Calculated properties

Q: What does r²SCAN+rVV10 give for LaPt₂(100) deposited on Ca₂Sn(001) (remark: this method failed a lab check: work of separation)?
A: The work of separation W_sep is 1.81 J/m².

Q: What does r²SCAN give for Pd₁₅CuIn₄ in P4/mmm?
A: The 4d-projected electron count per Pd site in the occupied bands is 9.4, the mean energy of the filled palladium 4d states measured from the Fermi level is -2.53 eV, the 3d-projected electron count per Cu site in the occupied bands is 9.7, the mean energy of the filled copper 3d states measured from the Fermi level is -2.27 eV, the 5s-projected electron count per In site in the occupied bands is 1.1 and the mean energy of the filled indium 5s states measured from the Fermi level is -6.10 eV.

Q: What does r²SCAN+U give for MnFe3Sb2(PO4)6 in P1?
A: The m*_DOS (electrons) is 3.4 m_e, the effective conduction band density of states (300 K) is 1.6e+20 cm^-3, the gap to the next-higher conduction band in the same spin channel is 0.52 eV, the absolute energy difference between the majority- and minority-spin conduction band edges is 0.53 eV, the m_h* is 7.8 m_e and the m*_DOS,h is 5.5 m_e.

Q: What does r²SCAN+rVV10 give for Na₃Li₂TlI₆ in C2/m?
A: The average Bader charge of Na is 0.87 e, the average Bader charge of Li is 0.92 e, the average Bader charge of Tl is 0.55 e and the average Bader charge of I is -0.83 e.